Computed values

trigonal HfW2Mo3C6 [#156] by DFT (PBEsol) → cell volume V 127.1 Å³, number of atoms in the cell 12
triclinic CuPbGeAs3 [#1] by DFT (PBEsol) → unit-cell volume (12 atoms) 291.2 Å³
monoclinic GaAlAsP [#8] by r2SCAN meta-GGA → volume of the unit cell (24 atoms) 517.9 Å³, volume per atom 21.58 Å³
orthorhombic HfSnTe4 [#36] by rev-vdW-DF2 → unit cell volume 754.3 Å³, number of formula units Z 4, volume per atom 31.43 Å³
Si3Ge [P-4m2] by Tersoff (force field) → volume of the conventional unit cell 82.56 Å³, number of atoms in the cell 4, volume per atom 20.64 Å³
K2SrUSe4 [P2/m] by r²SCAN+rVV10 → conventional cell volume 246.7 Å³, number of formula units Z 1
monoclinic Bi5SbAs6 [#8] by DFT (PBE) → conventional cell volume (24 atoms) 697.8 Å³
rhombohedral NaYTe2 [#166] by r²SCAN+rVV10 → conventional cell volume (hexagonal axes, Z = 3) 375.6 Å³, volume per atom 31.30 Å³
tetragonal FeCo2Ni [#123] by EAM (force field) → volume of the unit cell 44.82 Å³, number of formula units Z 1, volume per atom 11.20 Å³
orthorhombic SrLuMgInSe5 [#36] by r²SCAN+rVV10 → unit cell volume (Z = 4) 897.1 Å³
NiCoSe4 [P2/m] by r²SCAN+rVV10 → unit cell volume (Z = 1) 107.2 Å³, volume per atom 17.86 Å³
trigonal Zr3Se5Te [#156] by r²SCAN+D3(BJ) → conventional cell volume 237.5 Å³, number of atoms in the cell 9
Mg3NiPd2 [P4/mmm] by MACE-MPA-0 (machine-learned potential) → conventional cell volume 92.63 Å³, number of atoms in the cell 6, volume per atom 15.44 Å³
hexagonal Co2InGaO5 [#194] by PBE+U → unit-cell volume (18 atoms) 219.8 Å³, volume per atom 12.21 Å³
tetragonal ScAlP2 [#115] by DFT (PBEsol) → cell volume (Z = 1) 91.63 Å³
orthorhombic PTaO4 [#65] by DFT (PBEsol) → volume of the conventional unit cell (12 atoms) 113.3 Å³
orthorhombic Lu2Mn3Rh [#63] by r2SCAN meta-GGA → cell volume V (Z = 4) 428.9 Å³, volume per atom 17.87 Å³
tetragonal NaAgAl2S4 [#82] by DFT-LDA → volume of the conventional unit cell (16 atoms) 335.3 Å³
MgSO4 [Pnma] by DFT (PBEsol) → unit-cell volume (24 atoms) 272.9 Å³
Cu2CaGeTe4 [I-42m] by GAM → unit cell volume 530.7 Å³, number of atoms in the cell 16
TlI [Fm-3m] by r²SCAN+rVV10 → cell volume 336.1 Å³, number of formula units Z 4
hexagonal TlGaSSe [#187] by rVV10 → unit-cell volume 219.0 Å³, number of formula units Z 2, volume per atom 27.37 Å³
hexagonal Nb2SeS [#187] by MACE-MPA-0 (machine-learned potential) → volume of the unit cell 66.48 Å³, number of atoms in the cell 4
Ta3Ti3N4 [P4mm] by r2SCAN meta-GGA → unit-cell volume 117.6 Å³, number of atoms in the cell 10